Simulation summary

crystal, space group, theory, volume of the unit cell [Å³], number of atoms in the cell
tetragonal Zn2Pd2Ca, "I4/mmm, no. 139", PET-MAD-S 1.6 (machine-learned potential), 187.4, 10